Calculated properties

| Compound | Symmetry | Theory | Result |
|---|---|---|---|
| Ba2YCu3O7 | Pmmm | vdW-DF2 | cell volume (Z = 1) 189.2 Å³ |
| In4Se3S | P3m1, #156 | PBE+D3(BJ) | cell volume 225.8 Å³; number of formula units Z 1 |
| rock-salt NaF | Fm-3m | MACE-MPA-0 (machine-learned potential) | cell volume (Z = 4) 106.6 Å³ |
| CoNi3Cu4 | R3m, #160 | r²SCAN | cell volume (hexagonal axes) 264.2 Å³; number of atoms in the cell 24; volume per atom 11.01 Å³ |
| Hf2Au | I4/mmm, #139 | PBE | cell volume 124.1 Å³; number of atoms in the cell 6 |
| LiW3Se9 | P1, #1 | r2SCAN+rVV10 | cell volume 305.1 Å³; number of atoms in the cell 13 |
| L12 TiAl3 | Pm-3m, #221 | PBE | cell volume 63.04 Å³; number of formula units Z 1 |
| YScCS | P-6m2 | PET-OMAD-S (machine-learned potential) | cell volume (8 atoms) 133.7 Å³ |
| In3AsSe2 | Immm, #71 | r²SCAN | cell volume 290.5 Å³; number of formula units Z 2 |
| Zr4AuGaN2 | P-6m2 | PBEsol | cell volume (8 atoms) 127.3 Å³ |
| Tl3Bi3TiS8 | R-3m, #166 | r2SCAN+rVV10 | cell volume (hexagonal axes) 1210 Å³; number of atoms in the cell 45 |
| NbV7Ru4 | Cm | r²SCAN | cell volume (Z = 2) 327.4 Å³ |